Calculated properties

We ran r2SCAN on CaZnGe2 (P21/m) and found that its ħω_p (intraband, unscreened) is 4.90 eV, its minimum principal-axis bare plasma energy ħω_p,min is 2.86 eV, its lowest volume plasmon energy Ep is 14.16 eV, its opaque-surface solar absorptance α_sol is 45 %, its visible light transmittance of a 10 nm film is 29 % and its energy width ΔE of the hyperbolic window is 0.82 eV. When La3Pt2Sn4 (C2/m, no. 12) is calculated with r2SCAN, the ratio of absorption cross-section to particle volume for a small sphere suspended in water at wavelengths of 400 to 700 nm is 15 μm²/μm³ and the ratio of absorption cross-section to particle volume for a small sphere suspended in water at wavelengths of 700 to 1350 nm is 5.7 μm²/μm³.